{"formula": "FeNi2W", "sg": "P4/mmm, tetragonal", "xc": "PBEsol+DMFT", "Sommerfeld constant [mJ/(mol K²)]": 4.492}
{"formula": "IrNi2Ge2Si", "sg": "P4mm, tetragonal", "xc": "PBEsol+DMFT", "Sommerfeld constant [mJ/(mol K²)]": 7.314}
{"formula": "CuBiTiS4", "sg": "Imma, orthorhombic", "case": "cell parameters taken from CuBiHfS4", "xc": "PBEsol+DMFT", "Sommerfeld constant [mJ/(mol K²)]": 0.385}
{"formula": "V4ReCu3As4", "sg": "I4mm, tetragonal", "xc": "PBEsol+DMFT", "Sommerfeld constant [mJ/(mol K²)]": 24.98}
{"formula": "WRu3Al2", "sg": "P4/mmm, tetragonal", "case": "ε_biax = +2% in the (100) plane, all other strains zero", "xc": "PBEsol+DMFT", "Sommerfeld constant [mJ/(mol K²)]": 8.232}
{"formula": "CaNbO3", "sg": "Imma, orthorhombic", "xc": "PBEsol+DMFT", "Sommerfeld constant [mJ/(mol K²)]": 6.190}
{"formula": "Ti2V3N5", "sg": "P-6m2, hexagonal", "xc": "PBEsol+DMFT", "Sommerfeld constant [mJ/(mol K²)]": 16.72}
{"formula": "RuPt2Au", "sg": "P4/mmm", "xc": "PBEsol+DMFT", "Sommerfeld constant [mJ/(mol K²)]": 12.628}
{"formula": "Ni7Al", "sg": "Fm-3m", "xc": "PBEsol+DMFT", "Sommerfeld constant [mJ/(mol K²)]": 84.72}
{"formula": "Pd4Al", "sg": "I4/m, tetragonal", "case": "cell parameters taken from Ni4Al", "xc": "PBEsol+DMFT", "Sommerfeld constant [mJ/(mol K²)]": 2.895}
{"formula": "LaRh2Si2O", "sg": "I4/mmm, tetragonal", "xc": "PBEsol+DMFT", "Sommerfeld constant [mJ/(mol K²)]": 6.876}
{"formula": "V2GeN", "sg": "P63/mmc, hexagonal", "xc": "PBEsol+DMFT", "Sommerfeld constant [mJ/(mol K²)]": 12.712}
{"formula": "PdAuSn", "sg": "F-43m, cubic", "xc": "PBEsol+DMFT", "Sommerfeld constant [mJ/(mol K²)]": 3.165}
{"formula": "VMo4S4Se6", "sg": "P3m1", "case": "on the lattice of VSn4S4Se6", "xc": "PBEsol+DMFT", "Sommerfeld constant [mJ/(mol K²)]": 105.45}
{"formula": "LaNi2AsN", "sg": "Cmcm, orthorhombic", "xc": "PBEsol+DMFT", "Sommerfeld constant [mJ/(mol K²)]": 11.000}
{"formula": "Ca2RuO4", "sg": "Cmce", "case": "at 8 GPa", "xc": "PBEsol+DMFT", "Sommerfeld constant [mJ/(mol K²)]": 46.718}
{"formula": "FeIrCu2", "sg": "P4mm, tetragonal", "xc": "PBEsol+DMFT", "remark": "not the ground state", "Sommerfeld constant [mJ/(mol K²)]": 25.756}
{"formula": "TiW", "sg": "Cmmm", "xc": "PBEsol+DMFT", "Sommerfeld constant [mJ/(mol K²)]": 8.058}
{"formula": "Sc2TiB6", "sg": "P6/mmm, hexagonal", "xc": "PBEsol+DMFT", "Sommerfeld constant [mJ/(mol K²)]": 6.318}
{"formula": "B11 TiAu", "xc": "PBEsol+DMFT", "Sommerfeld constant [mJ/(mol K²)]": 2.924}
{"formula": "L12 VCo3", "xc": "PBEsol+DMFT", "Sommerfeld constant [mJ/(mol K²)]": 11.736}
{"formula": "MnCo3", "sg": "R-3m", "xc": "PBEsol+DMFT", "Sommerfeld constant [mJ/(mol K²)]": 49.72}
{"formula": "HfTiMnRu", "sg": "F-43m", "xc": "PBEsol+DMFT", "Sommerfeld constant [mJ/(mol K²)]": 15.092}
{"formula": "Ti4PdCu", "sg": "I422", "xc": "PBEsol+DMFT", "Sommerfeld constant [mJ/(mol K²)]": 24.504}
{"formula": "NiAgCu2", "sg": "R-3m, rhombohedral", "xc": "PBEsol+DMFT", "Sommerfeld constant [mJ/(mol K²)]": 8.572}
{"formula": "Co3Ga2Al2", "sg": "R-3m, rhombohedral", "xc": "PBEsol+DMFT", "Sommerfeld constant [mJ/(mol K²)]": 19.957}
{"formula": "NbPt", "sg": "P4/mmm, tetragonal", "xc": "PBEsol+DMFT", "Sommerfeld constant [mJ/(mol K²)]": 3.110}
{"formula": "WCo8", "sg": "I4/mmm", "case": "(001) surface, 3.5 Å film", "xc": "PBEsol+DMFT", "Sommerfeld constant [mJ/(mol K²)]": 193.86}
{"formula": "MgNdCo2P2", "sg": "P-3m1, trigonal", "xc": "PBEsol+DMFT", "Sommerfeld constant [mJ/(mol K²)]": 10.644}
{"formula": "MoCoPt2", "sg": "P4/mmm, tetragonal", "xc": "PBEsol+DMFT", "Sommerfeld constant [mJ/(mol K²)]": 23.912}
{"formula": "Ti2ZnGa", "sg": "P4/mmm, tetragonal", "xc": "PBEsol+DMFT", "Sommerfeld constant [mJ/(mol K²)]": 13.248}
{"formula": "Ni2PtAl3", "sg": "P3m1", "case": "+1% biaxial strain in the (10-10) plane, other dimensions held", "xc": "PBEsol+DMFT", "Sommerfeld constant [mJ/(mol K²)]": 8.238}